When CaV2O2F8 [C2/m] is calculated with r2SCAN+rVV10, the quadrupole coupling size (V) is 2.61 MHz, the highest NQR line (V) is 0.534 MHz, the field gradient Vzz (O) is -1.73 ×10²¹ V/m², the field gradient's asymmetry (O) is 0.35, the quadrupole coupling size (O) is 1.07 MHz and the highest NQR line (O) is 0.315 MHz.
When CuMgInF6 [P4_2nm] is calculated with r2SCAN meta-GGA, the quadrupole coupling size (Mg) is 3.13 MHz, the highest NQR line (Mg) is 0.899 MHz, the field gradient Vzz (In) is 4.49 ×10²¹ V/m², the field gradient's asymmetry (In) is 0.16, the quadrupole coupling size (In) is 83.7 MHz and the highest NQR line (In) is 13.9 MHz.
We ran r2SCAN+U on KLiNp2Br8 [P-1] and found that its quadrupole coupling size (Li) is 0.109 MHz and its highest NQR line (Li) is 0.055 MHz.
We ran r2SCAN meta-GGA on Sc2MgZn [P4/mmm] and found that its quadrupole coupling size (Mg) is 0.524 MHz, its highest NQR line (Mg) is 0.157 MHz and its field gradient Vzz (Zn) is 0.00 ×10²¹ V/m².
We ran r2SCAN meta-GGA on Ca3Co2Cu2As4 [P-3m1] and found that its quadrupole coupling size (Cu) is 45.8 MHz and its highest NQR line (Cu) is 22.9 MHz.
We ran r2SCAN meta-GGA on CoNiSi [Pnma] and found that its quadrupole coupling size (Ni) is 5.06 MHz, its highest NQR line (Ni) is 2.82 MHz, its field gradient Vzz (Si) is -4.30 ×10²¹ V/m² and its field gradient's asymmetry (Si) is 0.87.
We ran r2SCAN meta-GGA on HfTiV2Ge2 [I4mm] and found that its quadrupole coupling size (Ti) is 15.5 MHz, its highest NQR line (Ti) is 3.32 MHz, its field gradient Vzz (V) is -1.42 ×10²¹ V/m², its field gradient's asymmetry (V) is 0.21, its quadrupole coupling size (V) is 1.79 MHz and its highest NQR line (V) is 0.381 MHz.
We ran r2SCAN meta-GGA on Na2LiSc3Se6 [C2/m] and found that its quadrupole coupling size (Li) is 0.018 MHz and its highest NQR line (Li) is 0.009 MHz.
We ran r2SCAN+rVV10 on C14H10Br2Cu2N4 [C2/c] and found that its quadrupole coupling size (Br) is 152 MHz and its highest NQR line (Br) is 82.1 MHz.
When NaPdPb [Fmmm] is calculated with r2SCAN meta-GGA, the quadrupole coupling size (Pd) is 111 MHz, the highest NQR line (Pd) is 31.0 MHz, the field gradient Vzz (Pb) is -37.0 ×10²¹ V/m² and the field gradient's asymmetry (Pb) is 0.37.
When Y2Ag2Al [Immm] is calculated with r2SCAN meta-GGA, the quadrupole coupling size (Al) is 3.16 MHz and the highest NQR line (Al) is 0.947 MHz.
We ran r2SCAN meta-GGA on BaCuSi2P3 [P2_1/m] and found that its quadrupole coupling size (Cu) is 48.7 MHz, its highest NQR line (Cu) is 24.4 MHz, its field gradient Vzz (Si) is -1.88 ×10²¹ V/m² and its field gradient's asymmetry (Si) is 0.36.
When SrRh2InSn [P4/nmm] is calculated with r2SCAN meta-GGA, the quadrupole coupling size (In) is 13.8 MHz, the highest NQR line (In) is 2.30 MHz, the field gradient Vzz (Sn) is -7.72 ×10²¹ V/m² and the field gradient's asymmetry (Sn) is 0.00.
When Sr2Au4ZnSi3 [P-4m2] is calculated with r2SCAN meta-GGA, the quadrupole coupling size (Zn) is 3.13 MHz and the highest NQR line (Zn) is 0.939 MHz.
When BaMo(PO4)2 [P-3] is calculated with r2SCAN+U, the quadrupole coupling size (Mo) is 7.49 MHz, the highest NQR line (Mo) is 2.25 MHz, the field gradient Vzz (P) is -2.55 ×10²¹ V/m² and the field gradient's asymmetry (P) is 0.00.
When BaSb2F8 [C2/m] is calculated with r2SCAN+rVV10, the quadrupole coupling size (Sb) is 397 MHz and the highest NQR line (Sb) is 117 MHz.
We ran r2SCAN+rVV10 on Ba2ThMg2Bi4 [C2/m] and found that its quadrupole coupling size (Th) is 709 MHz, its highest NQR line (Th) is 196 MHz, its field gradient Vzz (Mg) is 0.48 ×10²¹ V/m², its field gradient's asymmetry (Mg) is 0.37, its quadrupole coupling size (Mg) is 2.29 MHz and its highest NQR line (Mg) is 0.669 MHz.
When Y8RuZn2 [C2/m] is calculated with r2SCAN meta-GGA, the quadrupole coupling size (Zn) is 11.9 MHz and the highest NQR line (Zn) is 3.41 MHz.
We ran r2SCAN meta-GGA on ZrNi2Ir [Pmmn] and found that its quadrupole coupling size (Ni) is 4.75 MHz and its highest NQR line (Ni) is 2.39 MHz.
When CaRuPdSi2 [I-4m2] is calculated with r2SCAN meta-GGA, the quadrupole coupling size (Ru) is 26.2 MHz, the highest NQR line (Ru) is 7.87 MHz, the field gradient Vzz (Pd) is 3.64 ×10²¹ V/m², the field gradient's asymmetry (Pd) is 0.00, the quadrupole coupling size (Pd) is 58.1 MHz and the highest NQR line (Pd) is 17.4 MHz.
We ran r2SCAN meta-GGA on ScGeSi [Cmcm] and found that its quadrupole coupling size (Ge) is 51.7 MHz, its highest NQR line (Ge) is 8.61 MHz, its field gradient Vzz (Si) is 3.00 ×10²¹ V/m² and its field gradient's asymmetry (Si) is 0.84.
When RbK2NpCl6 [P21/c] is calculated with r2SCAN+U, the quadrupole coupling size (K) is 1.85 MHz and the highest NQR line (K) is 1.03 MHz.
When MgZr2Au3 [P4/mmm] is calculated with r2SCAN meta-GGA, the quadrupole coupling size (Zr) is 7.83 MHz and the highest NQR line (Zr) is 2.35 MHz.
When Sr2Pd2Sn [Fdd2] is calculated with r2SCAN meta-GGA, the quadrupole coupling size (Pd) is 187 MHz, the highest NQR line (Pd) is 51.6 MHz, the field gradient Vzz (Sn) is -3.70 ×10²¹ V/m² and the field gradient's asymmetry (Sn) is 0.73.